monoclinic GaSn3C3N (space group Pm) / BEEF-vdW / unit cell volume (Z = 1) 124.0 Å³ / volume per atom 15.50 Å³